1. Zr4GaN2(100) [Cmcm, #63], terminated by Zr4GaN2 over Zr4GaN2: DFT (r2SCAN) work function 3.18 eV